First-principles data

At the r2SCAN level, rhombohedral Na4LiF5 [No. 166] shows a magnetic moment of 0.00 μB/formula unit.